With r2SCAN50, we obtain for HfSn3O8 (space group Pm) a calculated minimum direct band gap of 7.566 eV.

Calculations on RbAgUS3 (space group Cmcm) with r2SCAN+rVV10 (remark: the magnetic order is undecided) yield a maximum local magnetic moment of 1.94 μB and a J_s of 0.15 T.